DFT results

formula & symmetry & functional & remark & result & experiment \\
\hline
strontium manganese hafnium oxide Sr$_2$MnHfO$_6$ & Fm$\bar{3}$m & r2SCAN+U & - & ρ 6.82 g/cc & - \\
yttrium platinum selenide Y$_2$PtSe$_5$ & P$\bar{3}$m1 & r2SCAN+rVV10 & - & ρ 5.77 g/cc; formation energy ΔE$_{cp}$ relative to the most competing phases 143 meV atom⁻¹; cohesive energy per atom 4.93 eV atom⁻¹ & - \\
MgTaOs$_2$ intermetallic & Fm$\bar{3}$m & DFT-r2SCAN & - & ρ 15.89 g/cc; formation energy ΔE$_{cp}$ relative to the most competing phases 82 meV atom⁻¹; cohesive energy per atom 6.71 eV atom⁻¹; Fermi-level density of states 0.75 per eV per atom & - \\
titanium manganese aluminum germanide Ti$_4$Mn$_6$AlGe & Amm2 & DFT-r2SCAN & - & ρ 5.90 g/cc; cohesive energy per atom 4.05 eV atom⁻¹; Fermi-level density of states 0.80 per eV per atom & - \\
vanadium telluride V$_5$Te$_8$ & C2/m & r2SCAN+rVV10 & - & ρ 6.57 g/cc; formation energy ΔE$_{cp}$ relative to the most competing phases 18 meV atom⁻¹; cohesive energy per atom 3.99 eV atom⁻¹; Fermi-level density of states 0.39 per eV per atom & - \\
amorphous Zr85Ta9La6 oxide & - & r2SCAN+rVV10 & a learned potential made the glass & mass density 5.81 g/cc & - \\
Hf3AlC & Cmcm & r2SCAN+rVV10 & - & ρ 11.12 g/cc; formation energy ΔE$_{cp}$ relative to the most competing phases -9 meV atom⁻¹; cohesive energy per atom 7.03 eV atom⁻¹; Fermi-level density of states 0.48 per eV per atom & - \\
thallium silver scandium telluride TlAgSc$_2$Te$_4$ & Cmcm & DFT-r2SCAN & - & ρ 6.41 g/cc; formation energy ΔE$_{cp}$ relative to the most competing phases 64 meV atom⁻¹; cohesive energy per atom 3.71 eV atom⁻¹ & - \\
non-crystalline 45.5HfO$_2$-40.9ZrO$_2$-13.6Al$_2$O$_3$ (mol%) & - & r2SCAN+rVV10 & a learned potential made the glass & mass density 6.841 g/cc; elastic modulus 149.773 GPa; mean cation coordination number 6.024; bond length (mean) 2.064 Å; ΔE$_f$ -3.588 eV atom⁻¹ & - \\
Ac2SeSTe & P3m1 & DFT-HSE06 & - & ρ 6.661 g/cc; mean nearest-neighbour distance 3.098 Å; mean separation ⟨d⟩ between sulfur and its 4 closest neighbors 3.002 Å; mean separation ⟨d⟩ between selenium and its 4 closest neighbors 3.001 Å & - \\
iron cobalt germanide Fe$_{12}$CoGe$_3$ & Pm$\bar{3}$m & DFT-r2SCAN & - & ρ 8.19 g/cc & - \\
non-crystalline 51TiO$_2$-30BaO-11GeO$_2$-8SiO$_2$ (mol%) & - & r2SCAN+rVV10 & a learned potential made the glass & mass density 4.318 g/cc; elastic modulus 72.682 GPa; mean cation coordination number 5.910; bond length (mean) 2.257 Å; ΔE$_f$ -3.160 eV atom⁻¹ & - \\
BaLaVMoO$_6$ & F$\bar{4}$3m & DFT-r2SCAN & - & ρ 6.83 g/cc; formation energy ΔE$_{cp}$ relative to the most competing phases 82 meV atom⁻¹; cohesive energy per atom 6.23 eV atom⁻¹; Fermi-level density of states 0.26 per eV per atom & - \\
scandium iridium boride ScIr$_2$B$_2$ & I4/mmm & DFT-r2SCAN & - & ρ 12.17 g/cc; formation energy ΔE$_{cp}$ relative to the most competing phases 47 meV atom⁻¹; cohesive energy per atom 6.90 eV atom⁻¹; Fermi-level density of states 0.34 per eV per atom & - \\
holmium chromium carbide Ho$_3$CrC$_3$ & Cmcm & DFT-r2SCAN & - & ρ 8.74 g/cc; formation energy ΔE$_{cp}$ relative to the most competing phases -32 meV atom⁻¹; Fermi-level density of states 0.36 per eV per atom & - \\
non-crystalline Sb$_{31}$Ge$_5$Te$_{41}$S$_{23}$ & - & r2SCAN+rVV10 & a learned potential made the glass & mass density 5.197 g/cc; elastic modulus 22.458 GPa; average number of nearest neighbors per atom 2.593; bond length (mean) 2.711 Å; ΔE$_f$ -0.071 eV atom⁻¹ & - \\
CaO2 & I4/mmm & DFT-r2SCAN & - & ρ 3.33 g/cc & density = 3.23 g/cm³ \\
lanthanum bismuth oxide LaBi$_5$O$_9$ & Cm & r2SCAN+rVV10 & - & ρ 8.89 g/cc; formation energy ΔE$_{cp}$ relative to the most competing phases 73 meV atom⁻¹; cohesive energy per atom 4.54 eV atom⁻¹ & - \\
Mg$_2$AgAl intermetallic & P6$_3$/mmc & DFT-r2SCAN & - & ρ 3.974 g/cc; mean nearest-neighbour distance 2.741 Å; length of lattice vector a 4.529 Å; c lattice constant 8.631 Å; average distance from the Ag site to its 11 nearest neighbors 2.865 Å & - \\
thulium chromium germanide TmCrGe & P$\bar{6}$2m & DFT-r2SCAN & - & ρ 8.33 g/cc; formation energy ΔE$_{cp}$ relative to the most competing phases 3 meV atom⁻¹; Fermi-level density of states 0.20 per eV per atom & - \\
CuTiTeO5 & C2/m & r2SCAN+rVV10 & - & ρ 5.61 g/cc; formation energy ΔE$_{cp}$ relative to the most competing phases 61 meV atom⁻¹; cohesive energy per atom 5.06 eV atom⁻¹ & - \\
strontium yttrium tantalate & Fm$\bar{3}$m & DFT-r2SCAN & - & ρ 6.19 g/cc; formation energy ΔE$_{cp}$ relative to the most competing phases 67 meV atom⁻¹; cohesive energy per atom 6.67 eV atom⁻¹ & - \\
DyCoAl$_2$ intermetallic & Cmcm & DFT-PBEsol & - & ρ 6.768 g/cc; mean nearest-neighbour distance 2.508 Å; length of lattice vector a 4.032 Å; b lattice parameter 9.514 Å; c lattice constant 7.046 Å; average distance from the Co site to its 9 nearest neighbors 2.603 Å & - \\
sodium hafnium tantalum nitride NaHf$_2$TaN$_4$ & R$\bar{3}$m & DFT-r2SCAN & - & ρ 10.68 g/cc; formation energy ΔE$_{cp}$ relative to the most competing phases 108 meV atom⁻¹; cohesive energy per atom 6.59 eV atom⁻¹; Fermi-level density of states 0.15 per eV per atom & - \\